Computed values

## Ta3Al2C (P4_132)
r²SCAN results
remark: metallic, and in good metals electrons carry most of the heat
electron thermal conductivity ke at 300 K (WF law): 10 W/(m·K)
ratio of bulk to shear moduli (K/G): 1.64
vl: 5.88 km s⁻¹
transverse acoustic velocity: 3.41 km s⁻¹
vm: 3.79 km s⁻¹
Debye temperature (ΘD): 461 K
minimum lattice thermal conductivity: 1.2 W/(m·K)

## SrNiCuGa (R3m)
r²SCAN results
remark: metallic, and in good metals electrons carry most of the heat
electron thermal conductivity ke at 300 K (WF law): 64 W/(m·K)
ratio of bulk to shear moduli (K/G): 2.24
vl: 4.29 km s⁻¹
transverse acoustic velocity: 2.27 km s⁻¹
vm: 2.54 km s⁻¹
Debye temperature (ΘD): 278 K
minimum lattice thermal conductivity: 0.67 W/(m·K)

## LaYPtCu (Amm2)
r²SCAN results
remark: metallic, and in good metals electrons carry most of the heat
electron thermal conductivity ke at 300 K (WF law): 22 W/(m·K)
ratio of bulk to shear moduli (K/G): 3.59
vl: 3.53 km s⁻¹
transverse acoustic velocity: 1.59 km s⁻¹
vm: 1.79 km s⁻¹
Debye temperature (ΘD): 186 K
minimum lattice thermal conductivity: 0.45 W/(m·K)

## TaRuRhIr (Pmmm)
r²SCAN results
remark: metallic, and in good metals electrons carry most of the heat
electron thermal conductivity ke at 300 K (WF law): 70 W/(m·K)
ratio of bulk to shear moduli (K/G): 1.77
vl: 5.78 km s⁻¹
transverse acoustic velocity: 3.28 km s⁻¹
vm: 3.65 km s⁻¹
Debye temperature (ΘD): 444 K
minimum lattice thermal conductivity: 1.2 W/(m·K)

## MgRh2In (P4/mmm)
r²SCAN results
remark: metallic, and in good metals electrons carry most of the heat
electron thermal conductivity ke at 300 K (WF law): 180 W/(m·K)
ratio of bulk to shear moduli (K/G): 1.94
vl: 5.32 km s⁻¹
transverse acoustic velocity: 2.94 km s⁻¹
vm: 3.28 km s⁻¹
Debye temperature (ΘD): 391 K
minimum lattice thermal conductivity: 1.0 W/(m·K)

## TiVW6 (P4/mmm)
r²SCAN results
remark: metallic, and in good metals electrons carry most of the heat
electron thermal conductivity ke at 300 K (WF law): 140 W/(m·K)
ratio of bulk to shear moduli (K/G): 2.66
vl: 5.07 km s⁻¹
transverse acoustic velocity: 2.54 km s⁻¹
vm: 2.85 km s⁻¹
Debye temperature (ΘD): 340 K
minimum lattice thermal conductivity: 0.91 W/(m·K)

## Y2N (R-3m)
r²SCAN+rVV10 results
remark: metallic, and in good metals electrons carry most of the heat
κe at 300 K (Wiedemann–Franz, r2SCAN): 16 W/(m·K)
ratio of bulk to shear moduli (K/G): 2.61
vl: 4.94 km s⁻¹
transverse acoustic velocity: 2.49 km s⁻¹
vm: 2.79 km s⁻¹
Debye temperature (ΘD): 301 K
minimum lattice thermal conductivity: 0.73 W/(m·K)

## Hf2Pd3Ag (P4mm)
r²SCAN results
remark: metallic, and in good metals electrons carry most of the heat
electron thermal conductivity ke at 300 K (WF law): 81 W/(m·K)
ratio of bulk to shear moduli (K/G): 2.58
vl: 4.41 km s⁻¹
transverse acoustic velocity: 2.23 km s⁻¹
vm: 2.50 km s⁻¹
Debye temperature (ΘD): 289 K
minimum lattice thermal conductivity: 0.74 W/(m·K)

## Mg4IrPtSi2 (P-6m2)
r²SCAN results
remark: metallic, and in good metals electrons carry most of the heat
electron thermal conductivity ke at 300 K (WF law): 88 W/(m·K)
ratio of bulk to shear moduli (K/G): 1.51
vl: 5.63 km s⁻¹
transverse acoustic velocity: 3.34 km s⁻¹
vm: 3.70 km s⁻¹
Debye temperature (ΘD): 431 K
minimum lattice thermal conductivity: 1.0 W/(m·K)

## zirconium silicon sulfide (P4/nmm)
r²SCAN results
remark: metallic, and in good metals electrons carry most of the heat
electron thermal conductivity ke at 300 K (WF law): 38 W/(m·K)
ratio of bulk to shear moduli (K/G): 1.41
vl: 7.26 km s⁻¹
transverse acoustic velocity: 4.38 km s⁻¹
vm: 4.85 km s⁻¹
Debye temperature (ΘD): 560 K
minimum lattice thermal conductivity: 1.3 W/(m·K)

## LaZrNi4Ga2 (P-6m2)
r²SCAN results
remark: metallic, and in good metals electrons carry most of the heat
electron thermal conductivity ke at 300 K (WF law): 18 W/(m·K)
ratio of bulk to shear moduli (K/G): 3.34
vl: 4.57 km s⁻¹
transverse acoustic velocity: 2.12 km s⁻¹
vm: 2.38 km s⁻¹
Debye temperature (ΘD): 281 K
minimum lattice thermal conductivity: 0.77 W/(m·K)

## Ca2PdSn3 (Cm)
r²SCAN results
remark: metallic, and in good metals electrons carry most of the heat
electron thermal conductivity ke at 300 K (WF law): 12 W/(m·K)
ratio of bulk to shear moduli (K/G): 2.24
vl: 3.92 km s⁻¹
transverse acoustic velocity: 2.07 km s⁻¹
vm: 2.32 km s⁻¹
Debye temperature (ΘD): 235 K
minimum lattice thermal conductivity: 0.52 W/(m·K)

## MgZr3N4 (I4/mmm)
r²SCAN results
remark: metallic, and in good metals electrons carry most of the heat
electron thermal conductivity ke at 300 K (WF law): 34 W/(m·K)
ratio of bulk to shear moduli (K/G): 1.39
vl: 8.65 km s⁻¹
transverse acoustic velocity: 5.25 km s⁻¹
vm: 5.80 km s⁻¹
Debye temperature (ΘD): 761 K
minimum lattice thermal conductivity: 2.1 W/(m·K)

## Ti2Nb3Mo4 (P-3m1)
r²SCAN results
remark: metallic, and in good metals electrons carry most of the heat
electron thermal conductivity ke at 300 K (WF law): 24 W/(m·K)
ratio of bulk to shear moduli (K/G): 4.34
vl: 5.44 km s⁻¹
transverse acoustic velocity: 2.29 km s⁻¹
vm: 2.58 km s⁻¹
Debye temperature (ΘD): 303 K
minimum lattice thermal conductivity: 0.86 W/(m·K)

## ScAlGe (Cmcm)
r²SCAN results
remark: metallic, and in good metals electrons carry most of the heat
electron thermal conductivity ke at 300 K (WF law): 35 W/(m·K)
ratio of bulk to shear moduli (K/G): 1.54
vl: 6.34 km s⁻¹
transverse acoustic velocity: 3.74 km s⁻¹
vm: 4.14 km s⁻¹
Debye temperature (ΘD): 472 K
minimum lattice thermal conductivity: 1.1 W/(m·K)

## Ta3Al (Cmcm)
r²SCAN results
remark: metallic, and in good metals electrons carry most of the heat
electron thermal conductivity ke at 300 K (WF law): 17 W/(m·K)
ratio of bulk to shear moduli (K/G): 2.30
vl: 4.67 km s⁻¹
transverse acoustic velocity: 2.45 km s⁻¹
vm: 2.74 km s⁻¹
Debye temperature (ΘD): 315 K
minimum lattice thermal conductivity: 0.80 W/(m·K)

## PrCo2B2 (I4/mmm)
r²SCAN results
remark: metallic, and in good metals electrons carry most of the heat
electron thermal conductivity ke at 300 K (WF law): 40 W/(m·K)
ratio of bulk to shear moduli (K/G): 1.55
vl: 6.18 km s⁻¹
transverse acoustic velocity: 3.64 km s⁻¹
vm: 4.03 km s⁻¹
Debye temperature (ΘD): 513 K
minimum lattice thermal conductivity: 1.4 W/(m·K)

## Hf5Ge3 (P6_3/mcm), at a temperature of 300 K
r²SCAN results
remark: metallic, and in good metals electrons carry most of the heat; the lattice part leaves out scattering by electrons, so may be too high
electron thermal conductivity ke at 300 K (WF law): 20 W/(m·K)
lattice thermal conductivity along the a axis: 7.0 W/(m·K)
lattice thermal conductivity κl in the b direction: 7.0 W/(m·K)
c-axis lattice thermal conductivity: 11 W/(m·K)

## Ta2V2C3 (C2/m)
r²SCAN results
remark: metallic, and in good metals electrons carry most of the heat
electron thermal conductivity ke at 300 K (WF law): 28 W/(m·K)
ratio of bulk to shear moduli (K/G): 1.74
vl: 6.47 km s⁻¹
transverse acoustic velocity: 3.69 km s⁻¹
vm: 4.10 km s⁻¹
Debye temperature (ΘD): 544 K
minimum lattice thermal conductivity: 1.5 W/(m·K)

## La3InGa2 (P4/mmm)
r²SCAN results
remark: metallic, and in good metals electrons carry most of the heat
electron thermal conductivity ke at 300 K (WF law): 15 W/(m·K)
ratio of bulk to shear moduli (K/G): 2.02
vl: 3.70 km s⁻¹
transverse acoustic velocity: 2.02 km s⁻¹
vm: 2.26 km s⁻¹
Debye temperature (ΘD): 221 K
minimum lattice thermal conductivity: 0.47 W/(m·K)

## Sc3Ru2Al (P4/mmm)
r²SCAN results
remark: metallic, and in good metals electrons carry most of the heat
electron thermal conductivity ke at 300 K (WF law): 72 W/(m·K)
ratio of bulk to shear moduli (K/G): 1.99
vl: 5.86 km s⁻¹
transverse acoustic velocity: 3.22 km s⁻¹
vm: 3.59 km s⁻¹
Debye temperature (ΘD): 412 K
minimum lattice thermal conductivity: 1.0 W/(m·K)

## ZrSi2-type hafnium digermanide
r²SCAN results
remark: metallic, and in good metals electrons carry most of the heat
electron thermal conductivity ke at 300 K (WF law): 28 W/(m·K)
ratio of bulk to shear moduli (K/G): 1.64
vl: 4.68 km s⁻¹
transverse acoustic velocity: 2.72 km s⁻¹
vm: 3.01 km s⁻¹
Debye temperature (ΘD): 344 K
minimum lattice thermal conductivity: 0.83 W/(m·K)

## Y2Sn5 (Pmmn)
r²SCAN results
remark: metallic, and in good metals electrons carry most of the heat
electron thermal conductivity ke at 300 K (WF law): 29 W/(m·K)
ratio of bulk to shear moduli (K/G): 1.61
vl: 4.07 km s⁻¹
transverse acoustic velocity: 2.37 km s⁻¹
vm: 2.63 km s⁻¹
Debye temperature (ΘD): 262 K
minimum lattice thermal conductivity: 0.55 W/(m·K)

## Ti3TaRu4 (Pmmm)
r²SCAN results
remark: metallic, and in good metals electrons carry most of the heat
electron thermal conductivity ke at 300 K (WF law): 58 W/(m·K)
ratio of bulk to shear moduli (K/G): 2.02
vl: 6.25 km s⁻¹
transverse acoustic velocity: 3.41 km s⁻¹
vm: 3.80 km s⁻¹
Debye temperature (ΘD): 462 K
minimum lattice thermal conductivity: 1.2 W/(m·K)